| compound | space group | theory | remark | formation energy [eV atom⁻¹] |
|---|---|---|---|---|
| tetragonal Nb6VTi | P4/mmm | hybrid DFT (HSE06) | doubtful: it includes the strain energy of another functional's geometry | 0.07 |
| orthorhombic Ni4PdCo | Cmmm | DFT-PBEsol | - | 0.04 |
| orthorhombic Rh2Ta | Pnma | DFT (r2SCAN) | - | -0.62 |
| TlCdAsBr6 | P312 | r²SCAN-L | doubtful: it includes the strain energy of another functional's geometry | -0.86 |